Calculated properties

Crystal & Space group & Functional & Magnetic moment per atom [Bohr magnetons per atom] \\
\hline
Li$_{3}$FeN$_{2}$ & Ibam & r²SCAN & 0.0 \\